First-principles data

At the HSE level, a pair made of a substitutional Ti impurity at the In site and an In vacancy in bixbyite In2O3 (space group Ia-3) (remark: shallow levels aren't counted) shows a lowest stable charge of -2 e.
According to HSE, a pair made of a substitutional Na impurity at the Zn site and a Zn vacancy in zincite (ZnO) (remark: shallow levels aren't counted) has a lowest stable charge of -3 e.
At the HSE level, a pair made of a substitutional N impurity at the P site and a P vacancy in cubic GaP (remark: N_P–v_P(-3) can rearrange into a lower defect; N_P–v_P can rearrange into a lower defect; shallow levels aren't counted) shows a lowest stable charge of -3 e.
At the HSE level, a pair made of a substitutional Ti impurity at the Hf site and a Hf vacancy in HfSiO4 (space group I41/amd) (remark: Ti_Hf–v_Hf(-5) may not be converged; shallow levels aren't counted) shows a lowest stable charge of -5 e.
At the HSE level, a pair made of a substitutional Mg impurity at the Si site and a substitutional Mg impurity at the Si site in 4H-SiC (remark: Mg_Si–Mg_Si(-4) may not be converged; Mg_Si–Mg_Si can rearrange into a lower defect; shallow levels aren't counted) shows a lowest stable charge of -4 e.